Computed values

KAuCdTe2 (space group P2/c, No. 13) by mBEEF (remark: doubtful: it relaxed to a cell whose proportions differ from the given one's by over 8%) -> unit-cell volume (10 atoms) 362.3 Å³
hafnium disulfide (HfS2) (space group R-3m, No. 166) by r2SCAN+rVV10 -> unit-cell volume (hexagonal axes, Z = 3) 206.0 Å³
Hf2ZrGeSe8 (space group R3m, No. 160) by PBEsol -> unit-cell volume (hexagonal axes, 36 atoms) 772.6 Å³
Ag2ZnHfTe4 (space group I-42m) by HSE06 -> unit-cell volume 519.4 Å³, number of atoms in the cell 16
Ga2Al2S2Te3Se (space group P1) by r2SCAN -> unit-cell volume (10 atoms) 281.2 Å³
ZnNiP2S6 (space group P2_1, No. 4) by r2SCAN+rVV10 -> unit-cell volume 383.0 Å³, number of formula units Z 2
Ba2IrCu (space group Amm2, No. 38) by PBEsol -> unit-cell volume (8 atoms) 225.6 Å³, volume per atom 28.20 Å³
K7Cu3O8 (space group P-1, No. 2) by r2SCAN -> unit-cell volume 314.6 Å³, number of atoms in the cell 18, volume per atom 17.48 Å³
In3Al7Sb10 (space group C222, No. 21) by r2SCAN+rVV10 -> unit-cell volume 1227 Å³, number of atoms in the cell 40
TiCuAl2 (space group P4/mmm, No. 123) by PBEsol -> unit-cell volume (4 atoms) 57.25 Å³
TaMoO4 (space group I41md) by PBEsol -> unit-cell volume 271.6 Å³, number of formula units Z 4, volume per atom 11.32 Å³
CuRh2Pt (space group I4/mmm, No. 139) by PBEsol -> unit-cell volume (8 atoms) 107.2 Å³, volume per atom 13.40 Å³
Zr6GaSi (space group P-6m2, No. 187) by vdW-DF-cx -> unit-cell volume (8 atoms) 157.7 Å³, volume per atom 19.71 Å³
Sr4Pt2Au (space group R-3m, No. 166) by r2SCAN -> unit-cell volume (hexagonal axes, Z = 3) 612.5 Å³
Mg2Ni4Ag6B (space group Fd-3m, No. 227) by PBE -> unit-cell volume (Z = 8) 1583 Å³
Pb2CuS3 (space group Immm, No. 71) by LDA -> unit-cell volume 257.3 Å³, number of atoms in the cell 12
Ti3Zn2O (space group P4_132, No. 213) by r2SCAN -> unit-cell volume 314.4 Å³, number of formula units Z 4
Hg4TeSe3 (space group P-43m, No. 215) by LDA -> unit-cell volume 237.2 Å³, number of atoms in the cell 8
Mg3ZnGa4 (space group C2/m, No. 12) by r2SCAN -> unit-cell volume 299.2 Å³, number of atoms in the cell 16
K3LaCl6 (space group Fm-3m, No. 225) by SevenNet-0 (machine-learned potential) -> unit-cell volume 1521 Å³, number of formula units Z 4
BaAl2S4 (space group Cccm) by PBE -> unit-cell volume 734.4 Å³, number of atoms in the cell 28
Na2MoO4 (space group Fd-3m) by BLYP -> unit-cell volume 801.4 Å³, number of formula units Z 8
Ca3AgSn2 (space group P4/mmm, No. 123) by BEEF-vdW -> unit-cell volume (Z = 1) 170.4 Å³
YSc2Al3N6 (space group P3m1, No. 156) by r2SCAN -> unit-cell volume (12 atoms) 124.3 Å³
MgAl4As4Se (space group R3m, No. 160) by PET-OMAD-S+D3(BJ) (machine-learned potential) -> unit-cell volume (hexagonal axes, 30 atoms) 683.7 Å³, volume per atom 22.79 Å³
AgBa2O2Cl (space group R-3m, No. 166) by PBE -> unit-cell volume (hexagonal axes) 477.9 Å³, number of formula units Z 3
Ge2MnTe4 (space group R-3m, No. 166) by r2SCAN+rVV10 -> unit-cell volume (hexagonal axes) 572.0 Å³, number of atoms in the cell 21
TaW2Ti (space group Pm, No. 6) by HSE06 -> unit-cell volume 65.72 Å³, number of atoms in the cell 4, volume per atom 16.43 Å³
PtO(PO4) (space group C2/c, No. 15) by r2SCAN -> unit-cell volume 320.6 Å³, number of formula units Z 4
antimony trifluoride (SbF3) (space group Ama2, No. 40) by rev-vdW-DF2 (remark: doubtful) -> unit-cell volume 254.8 Å³, number of formula units Z 4, volume per atom 15.93 Å³
Pb4Ge3Sn (space group P3m1, No. 156) by PBEsol -> unit-cell volume 262.2 Å³, number of formula units Z 1
Ta2WMo2O14 (space group P-1, No. 2) by r2SCAN+rVV10 -> unit-cell volume 264.3 Å³, number of formula units Z 1, volume per atom 13.91 Å³